Crystal & Symmetry & Functional & Result \\
\hline
RbZn2F6 & P-31m & DFT-r2SCAN & shortest Zn–F bond length 1.98 Å; shortest Rb–F bond length 2.82 Å \\
C3H16F7N & P63 & r2SCAN+rVV10 & shortest H–F bond length 0.96 Å; shortest H–N bond length 1.02 Å; shortest C–H bond length 1.08 Å \\
In3NO3 & Ima2 & DFT-r2SCAN & shortest In–N bond length 2.08 Å; shortest In–O bond length 2.12 Å \\
CaCl5FeTl & C2/c & r2SCAN+U+rVV10 & shortest Fe–Cl bond length 2.32 Å; shortest Ca–Cl bond length 2.62 Å; shortest Tl–Cl bond length 3.03 Å \\
Al5Ca2 & C2/m & DFT-r2SCAN & minimum Al–Al interatomic distance 2.66 Å; shortest Ca–Al bond length 3.12 Å \\
B2Hf3Ir5 & P4/mbm & DFT-r2SCAN & shortest Ir–B bond length 2.29 Å; shortest Hf–B bond length 2.68 Å; shortest Hf–Ir bond length 2.73 Å \\
CoPt5 & C2/m & DFT-r2SCAN & shortest Co–Pt bond length 2.69 Å; minimum Pt–Pt interatomic distance 2.71 Å \\
CrGaV & I4mm & DFT-r2SCAN & shortest V–Cr bond length 2.55 Å; shortest Cr–Ga bond length 2.65 Å \\
CaSn12Sr3 & P4/mmm & DFT-r2SCAN & shortest Ca–Sn bond length 3.35 Å; minimum Sn–Sn interatomic distance 3.35 Å; shortest Sr–Sn bond length 3.41 Å \\
FrIO6Pd & P312 & DFT-r2SCAN & shortest I–O bond length 1.90 Å; shortest Pd–O bond length 2.01 Å; shortest Fr–O bond length 3.11 Å \\
CsHfNiS3 & P-1 & DFT-r2SCAN & shortest Ni–S bond length 2.27 Å; shortest Hf–S bond length 2.48 Å; shortest Cs–S bond length 3.47 Å \\
ScRuGa & P-62m & DFT-r2SCAN & shortest Ru–Ga bond length 2.60 Å; shortest Sc–Ru bond length 2.78 Å \\
AgBr3Rb4 & Cmmm & r2SCAN+rVV10 & shortest Rb–Br bond length 3.40 Å; shortest Rb–Ag bond length 3.50 Å \\
Ba3PtO4 & I4/mmm & DFT-r2SCAN & shortest Pt–O bond length 2.04 Å; shortest Ba–O bond length 2.48 Å \\
Ca4CuNi3 & Pmm2 & DFT-r2SCAN & minimum Ni–Ni interatomic distance 2.25 Å; shortest Ni–Cu bond length 2.33 Å; shortest Ca–Ni bond length 2.84 Å; shortest Ca–Cu bond length 2.98 Å \\
AlAuSe2 & I-42m & r2SCAN+rVV10 & shortest Au–Se bond length 2.40 Å; shortest Al–Se bond length 2.48 Å \\
Cs2HgO12Pu3 & P-1 & r2SCAN+U & shortest Pu–O bond length 1.77 Å; shortest Hg–O bond length 2.01 Å; shortest Cs–O bond length 3.13 Å \\
AgAl2Ca & R-3m & DFT-r2SCAN & shortest Ag–Al bond length 2.70 Å; shortest Ca–Ag bond length 3.23 Å; shortest Ca–Al bond length 3.24 Å \\
Cs4O17Pu3Si4 & C2/m & DFT-r2SCAN & shortest Si–O bond length 1.62 Å; shortest Pu–O bond length 2.05 Å; shortest Cs–O bond length 2.98 Å \\
AlNi3O6 & P-3m1 & r2SCAN+U & shortest Al–O bond length 1.73 Å; shortest Ni–O bond length 1.85 Å \\
K2Li2Se4Th & C2/m & r2SCAN+rVV10 & shortest Li–Se bond length 2.56 Å; shortest Th–Se bond length 2.90 Å; shortest K–Se bond length 3.37 Å \\
Au5Rh & Cm & DFT-r2SCAN & minimum Au–Au interatomic distance 2.82 Å; shortest Rh–Au bond length 2.82 Å \\
Ce3Pb5Sn2 & Cmmm & DFT-r2SCAN & minimum Sn–Sn interatomic distance 3.05 Å; shortest Ce–Pb bond length 3.33 Å; minimum Pb–Pb interatomic distance 3.33 Å \\
BF6K2 & Cm & DFT-r2SCAN & shortest B–F bond length 1.39 Å; minimum F–F interatomic distance 1.94 Å; shortest K–F bond length 2.66 Å \\
CaCu2Ni3 & P6/mmm & DFT-r2SCAN & shortest Ni–Cu bond length 2.43 Å; shortest Ca–Cu bond length 2.84 Å \\
BCuS2 & P2_1 & DFT-r2SCAN & shortest B–S bond length 1.79 Å; shortest Cu–S bond length 2.25 Å \\
AlCl2F & Immm & r2SCAN+rVV10 & shortest Al–F bond length 1.81 Å; shortest Al–Cl bond length 2.31 Å \\
IInO6Pb & P312 & DFT-r2SCAN & shortest I–O bond length 1.90 Å; shortest In–O bond length 2.16 Å; shortest Pb–O bond length 2.56 Å \\
ClEuO3V & P2_1/c & DFT-r2SCAN & shortest V–O bond length 1.64 Å; shortest Eu–O bond length 2.45 Å; shortest Eu–Cl bond length 2.91 Å \\
C12H13FO4 & P2_1 & r2SCAN+rVV10 & shortest H–O bond length 0.98 Å; shortest C–H bond length 1.08 Å; shortest C–O bond length 1.22 Å; shortest C–F bond length 1.35 Å; minimum C–C interatomic distance 1.38 Å \\
Ba3RhAg & P21/m & DFT-r2SCAN & minimum Rh–Rh interatomic distance 2.54 Å; shortest Ba–Rh bond length 3.03 Å; shortest Ba–Ag bond length 3.47 Å \\
Au3Ge3Sr & P2_1/m & DFT-r2SCAN & shortest Au–Ge bond length 2.49 Å; shortest Sr–Ge bond length 3.17 Å \\